First-principles data

Compound	Space group	System	Method	Remark	Result
Ti2SnO6	C2/m	(101) surface	r2SCAN	-	specific surface energy 0.9 J/m²
LaCoIn5	P4/mmm	-	r2SCAN	-	orientation-averaged linear expansion coefficient α(300 K) 17.7 ppm/K; mean linear CTE at 300 K (full QHA) 19.8 ppm/K; electronic contribution to the thermal expansion coefficient 0.3 ppm/K; Gruneisen constant at 300 K 1.91; rate of pressure rise with temperature at constant volume at 300 K 3.3 MPa/K; zero-point volume expansion 0.43 % of volume
Na4Li8Sn3Bi	#221	-	r2SCAN, for the best-conducting or the mean polarisation	-	lowest plasmon energy (best-conducting or mean polarization) 1.77 eV
TiPdAl	P63/mmc	-	vdW-DF3-opt1	doubtful: it includes the strain energy of another functional's geometry	formation energy from the elements -0.7 eV/atom
ZrSnSSe3	P3m1	at 0.5 GPa	r2SCAN+D3(BJ)	-	min. optical phonon freq. at Γ (imag. as negative) 25.26 cm-1
Ba4NiO6	R-3c	neutral O vacancy, 44-atom cell	HSE06	-	mean radial displacement of the defect's first coordination shell (positive outward) 0.131 Å; largest host-atom relaxation distance 1.530 Å
Ti2NbPd	P4/mmm	-	r2SCAN	-	magnetization M 0.0 μB/atom
GaAl7O12	R-3	Al vacancy, site 18f at 0.0 0.5 0.15	r2SCAN with HSE06 band edges	-	PL band width W(300 K) for electron capture by the -2 state 0.85 eV